## VNiPd (Pmmm, no. 47)
DFT (r2SCAN) results
unit cell volume: 76.80 Å³
number of formula units Z: 2

## AuPO₂ (R3̄m, no. 166)
DFT-LDA results
unit cell volume (hexagonal axes, 12 atoms): 150.4 Å³
volume per atom: 12.53 Å³